r²SCAN predicts that chalcopyrite zinc germanium dinitride has a unit-cell volume (16 atoms) of 181.1 Å³ and a volume per atom of 11.32 Å³.

SOGGA gives Mg2Zn5Te7 (R3m, #160) a unit-cell volume (hexagonal axes) of 1221 Å³, a number of atoms in the cell of 42 and a volume per atom of 29.08 Å³.

r²SCAN gives ilmenite zinc tin trioxide a unit-cell volume (hexagonal axes) of 342.0 Å³ and a number of atoms in the cell of 30.

optB88-vdW predicts that Si2GeSn (P3m1) has a unit-cell volume of 98.68 Å³ and a number of formula units Z of 1.

rev-vdW-DF2 gives In4Ta4MoSe10 (Amm2, #38) a unit-cell volume (38 atoms) of 868.7 Å³ and a volume per atom of 22.86 Å³.

GGA-PBE gives TiMoC (P3m1, #156) a unit-cell volume (Z = 1) of 37.96 Å³.

WC gives AuScS2 (R-3m, #166) a unit-cell volume (hexagonal axes, 12 atoms) of 265.8 Å³ and a volume per atom of 22.15 Å³.

r2SCAN+rVV10 predicts that RuGaGe (F-43m, #216) has a unit-cell volume (12 atoms) of 198.2 Å³ and a volume per atom of 16.52 Å³.

r2SCAN+D3(BJ) gives Lu4C2TeSe (R3m) a unit-cell volume (hexagonal axes, 48 atoms) of 1192 Å³.

DFT-LDA gives MnCdAl2 (I4/mmm, #139) a unit-cell volume (Z = 2) of 116.7 Å³.

r²SCAN predicts that GaMo4Se8 (Imm2, #44) has a unit-cell volume of 538.7 Å³ and a number of atoms in the cell of 26.

DFT-LDA gives B2NSb (P-6m2, #187) (remark: doubtful: it relaxed to a cell whose proportions differ from the given one's by over 8%) a unit-cell volume (Z = 1) of 57.91 Å³ and a volume per atom of 14.48 Å³.

DFT-LDA gives KMgBiBr6 (P312) a unit-cell volume (9 atoms) of 287.5 Å³.

r2SCAN+rVV10 predicts that SrCoGe3 (I4mm, #107) has a unit-cell volume of 185.4 Å³ and a number of atoms in the cell of 10.

r²SCAN predicts that MgV2Pt9 (P4/mmm, #123) has a unit-cell volume of 178.6 Å³, a number of formula units Z of 1 and a volume per atom of 14.88 Å³.

GGA-PBE gives AlB2-type zirconium boride (P6/mmm, #191) a unit-cell volume (Z = 1) of 30.87 Å³.

r²SCAN gives TaRh (P4/mmm, #123) a unit-cell volume of 31.23 Å³ and a number of atoms in the cell of 2.

PET-OMat-S (machine-learned potential) gives α-cesium fluorosulfinate (Pnma, #62) a unit-cell volume of 481.6 Å³ and a number of formula units Z of 4.

HSE gives NaSrHfNbO6 (F-43m, #216) a unit-cell volume of 524.4 Å³, a number of atoms in the cell of 40 and a volume per atom of 13.11 Å³.

AM05 predicts that Fe5IrSi2 (P-4m2) has a unit-cell volume (8 atoms) of 89.32 Å³.

MACE-MPA-0 (machine-learned potential) predicts that SnSi7 (P3m1, #156) has a unit-cell volume of 177.7 Å³ and a number of formula units Z of 1.

PET-OMat-S (machine-learned potential) predicts that Ti2CrN (P63/mmc, #194) has a unit-cell volume (8 atoms) of 100.0 Å³ and a volume per atom of 12.51 Å³.

r²SCAN gives GaAl6As7 (R3m, #160) a unit-cell volume (hexagonal axes, Z = 3) of 960.4 Å³.

r²SCAN gives Pb2GeSiO8 (Cmm2) a unit-cell volume of 265.1 Å³ and a number of atoms in the cell of 24.

PET-OMAD-S (machine-learned potential) predicts that chlorargyrite (silver(I) chloride) has a unit-cell volume of 161.5 Å³, a number of atoms in the cell of 8 and a volume per atom of 20.19 Å³.

r2SCAN+U gives Sr2CoRuO6 (C2/m) a unit-cell volume of 492.0 Å³ and a number of formula units Z of 4.

revPBE+D3 predicts that dicalcium ferrite (Pnma, #62) has a unit-cell volume of 446.4 Å³ and a number of atoms in the cell of 36.

GGA-PBEsol predicts that Ti3B3N (Cmcm, #63) has a unit-cell volume (Z = 4) of 259.0 Å³.

r²SCAN predicts that K2NaNbO2(O2)2 (P21, #4) has a unit-cell volume of 311.0 Å³, a number of atoms in the cell of 20 and a volume per atom of 15.55 Å³.

BLYP predicts that galenobismutite (PbBi2S4) (remark: it relaxed far from the starting structure) has a unit-cell volume of 827.7 Å³, a number of formula units Z of 4 and a volume per atom of 29.56 Å³.

PET-OMat-S (machine-learned potential) gives Pb2SnZnTe4 (Pm, #6) a unit-cell volume of 315.7 Å³, a number of formula units Z of 1 and a volume per atom of 39.46 Å³.

r2SCANh gives Mg23SnW7MoO48 (P1, #1) a unit-cell volume of 816.8 Å³ and a number of atoms in the cell of 80.